crystal	space group	theory	result
YScPTe	R3m	r2SCAN	ε″ (interband, 0.5 eV) 0.00; ε″ (interband, 0.75 eV) 0.01; ε″ (interband, 1 eV) 1.3; ε″ (interband, 1.25 eV) 6.5; ε″ (interband, 1.5 eV) 9.0; ε″ (interband, 2 eV) 11
La2TaNbN5	Cmc2_1	r2SCAN	ε″ (interband, 3 eV) 5.8; ε″ (interband, 5 eV) 7.3
CaZnGa	P-6m2	r2SCAN	ε″ (interband, 3 eV) 7.3; ε″ (interband, 5 eV) 5.0
TiSbTe4	C2/m	r2SCAN+rVV10	ε″ (interband, 3 eV) 17; ε″ (interband, 5 eV) 5.4
Fe4Pt5Cu	P4/mmm	r2SCAN	ε″ (interband, 3 eV) 16; ε″ (interband, 5 eV) 6.3
Fe3NiAl4	P4/mmm	r2SCAN	ε″ (interband, 0.5 eV) 75; ε″ (interband, 0.75 eV) 64; ε″ (interband, 1 eV) 42; ε″ (interband, 1.25 eV) 30; ε″ (interband, 1.5 eV) 24; ε″ (interband, 2 eV) 20
Pd2Pt3Al3	Immm	r2SCAN	ε″ (interband, 3 eV) 9.2; ε″ (interband, 5 eV) 6.4
Ti2Ni2Pt	P4/mbm	r2SCAN	ε″ (interband, 3 eV) 26; ε″ (interband, 5 eV) 8.4